crystal & symmetry & case & functional & remark & result \\
\hline
rhombohedral Sb4Te2S & R-3m & - & r2SCAN+D3(BJ) & - & calculated band gap 0.00 eV \\
cubic PtFe15 & Pm-3m & +1% uniaxial strain along [001], other dimensions held & PBEsol & - & magnetic moment 2.24 μB per atom \\
Ba3Si/a-ZrO2 stack & - & - & r2SCAN with HSE06 band edges & a learned potential made the glass; doubtful & hole barrier 4.347 eV \\
hexagonal InVSe2 & P-6m2 & - & r2SCAN & - & volume 22.6 Å³ per atom \\
orthorhombic CuBi & Pmma & +1% biaxial strain in the (001) plane & r2SCAN+D3(BJ) & - & longest distance from Cu to its first shell of neighbours 3.208 Å; strain normal to the (001) plane -0.729 % \\
tetragonal V6Au2CN & P4/mmm & - & r2SCAN & - & formation energy -0.56 eV per atom \\
N-terminated TaN(10−12) (tungsten carbide type)–CuPd(110) interface & - & - & r2SCAN+rVV10 & - & work of separation 2.10 J/m²; work of adhesion (at most twice the metal's surface energy) 2.10 J/m²; contact angle 86 degrees; spacing 1.71 Å \\
cubic LiZrRhSn & F-43m & - & LDA & - & formation energy -0.83 eV per atom \\
ZrNbVGe6 & P2 & - & WC & doubtful: it includes the strain energy of another functional's geometry & energy of mixing from Zr2VGe6 and Nb2VGe6 in the C222 structure -4.256 meV/atom \\
A15 Zr3Au(100) slab & - & Zr termination above Zr2Au and, on the other side, Zr2Au termination above Zr & r2SCAN & - & mean surface energy 1.87 J/m²; mean tensile surface stress averaged over directions 1.9 N/m \\
PbV6O11 & Cc & - & HSE06 & - & sizes of the largest moments within atomic spheres (V) 1.51 μB \\
C13H9AlBCl6N & P-1 & - & r2SCAN+rVV10 & - & formation energy -0.40 eV per atom \\
trigonal AgRhAsO6 & P-31c & - & r2SCAN & - & magnetic moment 0.11 μB per atom \\
perovskite SrBiO3 & - & +3% biaxial strain in the (010) plane & HSE06 & - & calculated smallest direct gap 1.984 eV; median energy of the optical transitions 5.432 eV \\
ErPtAl & Pnma & - & r2SCAN & - & shear modulus 42.0 GPa; Young's modulus 114 GPa; Poisson ratio 0.35; density 11.3 g/cm³; hydrostatic bulk modulus 127 GPa; universal anisotropy index 0.83 \\
monoclinic CdSnSbP & Cc & Li at the Cd position, in the growth that favours it most & r2SCAN+rVV10 with HSE06 band edges & - & formation energy with Fermi level at valence band top (charge 0) 1.00 eV; formation energy with Fermi level at valence band top (charge -1) 1.02 eV \\